Crystal & Space group & Theory & Remark & Result \\
\hline
triclinic Fe5 Li5 O24 Si7 & P1, No. 1 & r2SCAN+U & - & cell volume 560.9 Å³; number of atoms in the cell 41 \\
rhombohedral Hg3 Mg1 Se4 & R3m, No. 160 & PBEsol & - & cell volume (hexagonal axes, 24 atoms) 677.1 Å³; volume per atom 28.21 Å³ \\
trigonal C4 Mo1 Si1 W2 & P3m1, No. 156 & r2SCAN+SOC & - & cell volume 96.93 Å³; number of atoms in the cell 8 \\
tetragonal Cd1 Cu1 O1 S1 & P4/nmm, No. 129 & HSE06 & doubtful: it relaxed to a cell whose proportions differ from the given one's by over 8% & cell volume (8 atoms) 143.0 Å³ \\
cubic Ga1 Ir1 Mn1 Rh1 & F-43m, No. 216 & r2SCAN & - & cell volume (16 atoms) 220.3 Å³ \\
rhombohedral Hg1 Mg2 Te4 Zn1 & R3m, No. 160 & LDA & - & cell volume (hexagonal axes) 763.2 Å³; number of atoms in the cell 24 \\
hexagonal Mo1 Se1 Te1 & P-6m2, No. 187 & r2SCAN+rVV10 & - & cell volume (Z = 2) 138.1 Å³; volume per atom 23.02 Å³ \\
δ-dinickel silicide & - & SevenNet-l3i5 (machine-learned potential) & - & cell volume (Z = 4) 131.7 Å³ \\
orthorhombic As1 Ru1 V1 & Pnma, No. 62 & PBE & - & cell volume (12 atoms) 175.3 Å³ \\
tetragonal tricadmium diarsenide (Cd3As2) & I41/acd, No. 142 & optB86b-vdW & - & cell volume (160 atoms) 4146 Å³ \\
tetragonal Fe3 Zn1 & P4/mmm, No. 123 & PBEsol & doubtful: it relaxed to a cell whose proportions differ from the given one's by over 8% & cell volume 43.93 Å³; number of atoms in the cell 4 \\
cubic copper(II) aluminate (CuAl2O4) & Fd-3m, No. 227 & PBEsol & - & cell volume 527.4 Å³; number of formula units Z 8 \\
cubic BaSnO3 & Pm-3m & B3LYP & - & cell volume 72.40 Å³; number of atoms in the cell 5; volume per atom 14.48 Å³ \\
tetragonal Ir1 Li4 O4 & I4/m, No. 87 & HSE06 & not the ground state & cell volume (18 atoms) 188.8 Å³; volume per atom 10.49 Å³ \\
rock-salt NaCl & - & PBEsol & - & cell volume 176.4 Å³; number of atoms in the cell 8 \\
tetragonal Al1 Ru2 Ta3 & P4/mmm, No. 123 & LDA & - & cell volume 93.68 Å³; number of formula units Z 1 \\
tetragonal Ge1 Mg1 Zn1 & P4/nmm, No. 129 & r2SCAN & - & cell volume 107.6 Å³; number of atoms in the cell 6 \\
cubic Au1 Ga1 Li2 & F-43m, No. 216 & PBEsol & - & cell volume (16 atoms) 234.0 Å³; volume per atom 14.62 Å³ \\
triclinic C14H32N2O8P2 & P-1, No. 2 & r2SCAN+rVV10 & - & cell volume (58 atoms) 504.0 Å³ \\
trigonal C5 N2 Ti6 & P-3m1, No. 164 & r2SCAN+rVV10 & - & cell volume 129.7 Å³; number of atoms in the cell 13 \\
trigonal lithium hexafluorohafnate (Li2HfF6) & P-31m, No. 162 & PET-OMAD-S (machine-learned potential) & - & cell volume (Z = 1) 98.30 Å³ \\
trigonal indium antimony telluride (In3SbTe2) & P-3m1, No. 164 & r2SCAN+rVV10 & - & cell volume 173.8 Å³; number of formula units Z 1; volume per atom 28.96 Å³ \\
monoclinic Sb1 Se2 Sn1 Y4 & P2/m, No. 10 & LDA & - & cell volume (Z = 1) 203.4 Å³ \\
monoclinic La8 S1 Se11 & Pm, No. 6 & N12 & - & cell volume 540.3 Å³; number of formula units Z 1; volume per atom 27.02 Å³ \\
triclinic Mg4 N4 Ti1 & P-1, No. 2 & r2SCANh & - & cell volume (18 atoms) 212.2 Å³ \\
CsKAg2ZrS4 & P2 & PBEsol & - & cell volume 242.0 Å³; number of atoms in the cell 9; volume per atom 26.89 Å³ \\
orthorhombic Ca1 Pb4 S5 & Immm, No. 71 & r2SCAN & - & cell volume (20 atoms) 520.7 Å³ \\
triclinic Cr2 Ge1 S5 Se1 V1 & P1, No. 1 & PBEsol & - & cell volume (10 atoms) 174.0 Å³ \\
rhombohedral Ge1 S3 Sb1 & R3m, No. 160 & LDA & - & cell volume (hexagonal axes) 306.2 Å³; number of atoms in the cell 15; volume per atom 20.41 Å³ \\
c-elemental silicon & - & PBEsol & - & cell volume (8 atoms) 160.2 Å³ \\
orthorhombic Co1 K2 O4 Ti1 & Pmm2, No. 25 & PBEsol & - & cell volume (Z = 1) 94.89 Å³ \\
Hf3Pt2S7Se3 & P3m1 & rev-vdW-DF2 & - & cell volume 325.3 Å³; number of atoms in the cell 15; volume per atom 21.69 Å³ \\